At the r²SCAN level, triclinic Sn4S7O (space group P1) (remark: without LO-TO splitting) shows a highest-frequency Γ mode without LO–TO splitting of 731 cm-1.
At the SevenNet-0 (machine-learned potential) level, Ir2Co5NiGe4 (space group Fmm2) (remark: without LO-TO splitting) shows a highest-frequency Γ mode without LO–TO splitting of 340 cm-1.
According to MACE-MPA-0 (machine-learned potential), cubic Ru3Pt (space group Pm-3m) (on the lattice of Fe3Pt) (remark: without LO-TO splitting) has a highest-frequency Γ mode without LO–TO splitting of 223 cm-1.
At the HSE level, tetragonal YZnSn2 (space group P4/nmm) (+1% biaxial strain in the (001) plane) (remark: without LO-TO splitting) shows a highest-frequency Γ mode without LO–TO splitting of 177 cm-1.
According to r²SCAN+D3(BJ), orthorhombic AgNCO (space group Cmcm) (-0.8% biaxial strain in the (010) plane) (remark: without LO-TO splitting) has a highest-frequency Γ mode without LO–TO splitting of 2186 cm-1.
At the GGA-PBEsol level, rhombohedral InScO3 (space group R32) (remark: without LO-TO splitting) shows a highest-frequency Γ mode without LO–TO splitting of 611 cm-1.
According to HSE, monoclinic Mo3Cu (space group P2/m) (on the lattice of Mo3Ag) (remark: without LO-TO splitting) has a highest-frequency Γ mode without LO–TO splitting of 210 cm-1.
According to PET-OMat-S (machine-learned potential), cubic Sc3FeIn (space group Pm-3m) (remark: without LO-TO splitting) has a highest-frequency Γ mode without LO–TO splitting of 244 cm-1.
According to r²SCAN+U, monoclinic MnP2O7 (space group P2_1) (remark: without LO-TO splitting) has a highest-frequency Γ mode without LO–TO splitting of 1234 cm-1.
According to r²SCAN, monoclinic Zn2Sn2As3N (space group C2) (remark: without LO-TO splitting) has a highest-frequency Γ mode without LO–TO splitting of 510 cm-1.
According to GGA-PBEsol, tetragonal Ta3Al2 (space group P4/mbm) (remark: without LO-TO splitting) has a highest-frequency Γ mode without LO–TO splitting of 490 cm-1.
According to r²SCAN, rhombohedral TiGaO3 (space group R-3) (remark: without LO-TO splitting) has a highest-frequency Γ mode without LO–TO splitting of 675 cm-1.